Calculated properties

At the hybrid DFT (HSE06) level, CaPtGe (P21/c) shows a calculated band gap of 0.00 eV. According to hybrid DFT (HSE06), SiO2 (Pna21) has a calculated band gap of 7.62 eV. As measured, SiO2 (amorphous) has a band gap of 8.8 eV (photoconductivity threshold taken as the gap).